{"compound": "LiTaO3", "system": "Li migration by the vacancy mechanism, rhombohedral, charge -1", "method": "RPA+ on r²SCAN's orbitals", "remark": "not checked against measurements", "migration barrier (one hop, over the shortest distance, 3.75 Å) [eV]": 1.37}
{"compound": "rock salt strontium sulphide", "system": "S vacancy (V_S) diffusion, 2+ charge state", "method": "RPA+ on HSE06's orbitals", "remark": "not checked against measurements", "migration barrier (one hop, over the shortest distance, 4.27 Å) [eV]": 1.89}
{"compound": "α-quartz silicon dioxide", "system": "diffusion of interstitial Mg, 2+ charge state", "method": "hybrid DFT (HSE06)", "remark": "this method missed its lab check", "migration barrier (along [0 0 1]) [eV]": 0.10}
{"compound": "Al2O3", "space_group": "R-3c", "system": "N migration by the interstitial mechanism, corundum, charge +3", "method": "hybrid DFT (HSE06)", "remark": "r2SCAN's barrier changed by +0.36 eV from the smaller supercell to the larger, so it may not be converged in the cell's size", "migration barrier (in all three dimensions) [eV]": 3.31}
{"compound": "Ga2O3", "system": "Br migration by the interstitial mechanism, β-phase, charge -1", "method": "RPA+ on r²SCAN's orbitals", "remark": "In r2SCAN a form with the displaced host atom further from the guest, or the host further rearranged, lies up to 0.2 eV below the lowest compact form; this method missed its lab check", "migration barrier (along [0 1 0]) [eV]": 0.74}
{"compound": "AlN (aluminum nitride)", "system": "N vacancy (V_N) diffusion, 3+ charge state", "method": "CCSD(T) embedded in RPA+", "remark": "not checked against measurements", "migration barrier (one hop, over the second shortest distance, 3.11 Å) [eV]": 3.05}
{"compound": "4H-silicon carbide", "system": "diffusion of interstitial Pt, neutral charge state", "method": "DFT (r2SCAN)", "migration barrier (within the (0 0 1) plane) [eV]": 0.87, "upper bound on the migration barrier (in all three dimensions) [eV]": 2.44}
{"compound": "GaN", "system": "In migration by the interstitial mechanism, wurtzite, charge +1", "method": "RPA+ on HSE06's orbitals", "remark": "In r2SCAN a form with the displaced host atom further from the guest, or the host further rearranged, lies up to 0.2 eV below the lowest compact form; this method missed its lab check", "migration barrier (within the (0 0 1) plane) [eV]": 1.54}
{"compound": "InP (indium(III) phosphide)", "system": "Ti–vacancy pair moving on the In sublattice, 2- charge state", "method": "DFT (r2SCAN)", "migration barrier (in all three dimensions) [eV]": 1.53, "top of the highest hop in which the guest moves [eV]": 1.28}
{"compound": "MgO (magnesia)", "system": "diffusion of interstitial N, 1- charge state", "method": "CCSD(T) embedded in RPA+", "remark": "this method missed its lab check", "migration barrier (in all three dimensions) [eV]": 1.35}
{"compound": "rock salt sodium hydride", "system": "Na vacancy (V_Na) diffusion, 1- charge state", "method": "hybrid DFT (HSE06)", "migration barrier (one hop, over the shortest distance, 3.39 Å) [eV]": 0.46}
{"compound": "SnO", "space_group": "P4/nmm", "system": "Cu migration by the interstitial mechanism, tetragonal, charge +1", "method": "hybrid DFT (HSE06)", "migration barrier (within the (0 0 1) plane) [eV]": 0.60}
{"compound": "bixbyite indium(III) oxide", "system": "F–vacancy pair moving on the O sublattice, 1+ charge state", "method": "hybrid DFT (HSE06)", "remark": "r2SCAN's barrier changed by -0.48 eV from the smaller supercell to the larger, so it may not be converged in the cell's size; The final single points moved r2SCAN's barrier by +0.17 eV, so it depends on the k-points, or on which electronic state a run finds; At the lowest form or the saddle a carrier is only weakly bound, and spreads over much of the supercell; r2SCAN's value in the smaller cell, where this and the later corrections are taken, differs from the larger cell's by 0.31 eV; this method missed its lab check", "migration barrier (in all three dimensions) [eV]": 1.43}
{"compound": "WS2", "space_group": "P63/mmc", "system": "Cu migration by the interstitial mechanism, bulk 2H, charge +1", "method": "DFT (r2SCAN)", "migration barrier (within the (0 0 1) plane) [eV]": 0.47}
{"compound": "β-silicon nitride", "system": "diffusion of interstitial In, 1+ charge state", "method": "hybrid DFT (HSE06)", "migration barrier (along [0 0 1]) [eV]": 0.05}
{"compound": "chalcopyrite copper aluminum sulfide", "space_group": "I4̄2d, #122", "system": "Cu vacancy (V_Cu) diffusion, ion charge: 1, path: the easiest", "method": "r²SCAN on a learned potential's paths", "migration barrier [eV]": 0.93}
{"compound": "zinc blende ZnS", "system": "Mg–vacancy pair moving on the Zn sublattice, 2- charge state", "method": "RPA+ on HSE06's orbitals", "remark": "this method missed its lab check", "migration barrier (in all three dimensions) [eV]": 1.25}
{"compound": "majindeite (Mo₃Mg₂O₈)", "system": "Mg vacancy (V_Mg) diffusion, ion charge: 2, path: the easiest", "method": "r²SCAN+U on a learned potential's paths", "migration barrier [eV]": 1.23}
{"compound": "ZnO (zinc(II) oxide)", "system": "diffusion of interstitial Ag, 1+ charge state", "method": "RPA+ on HSE06's orbitals", "remark": "this method missed its lab check", "migration barrier (within the (0 0 1) plane) [eV]": 0.47}
{"compound": "anatase titania", "system": "diffusion of interstitial Al, 3+ charge state", "method": "DFT (r2SCAN)", "remark": "this method missed its lab check", "migration barrier (in all three dimensions) [eV]": 1.09}
{"compound": "Sn₃PbTe₄", "space_group": "Pm3̄m, #221", "system": "diffusion of interstitial Te, path: the easiest", "method": "r²SCAN+rVV10 on a learned potential's paths", "migration barrier [eV]": 0.03}
{"compound": "rutile germania", "system": "diffusion of interstitial N, 1- charge state", "method": "RPA+ on HSE06's orbitals", "remark": "this method missed its lab check", "migration barrier (in all three dimensions) [eV]": 2.09}
{"compound": "Mn₄LuP₂", "space_group": "P4₂/mnm, #136", "system": "Mn vacancy (V_Mn) diffusion, path: the easiest", "method": "r²SCAN on a learned potential's paths", "migration barrier [eV]": 1.30}
{"compound": "bulk 2H-molybdenum disulphide", "system": "N–vacancy pair moving on the S sublattice, 1- charge state, unpaired electrons: 2", "method": "RPA+ on r²SCAN's orbitals", "remark": "The program warned of lost_moment and saddle_point; this method missed its lab check", "migration barrier (within the (0 0 1) plane) [eV]": 2.44}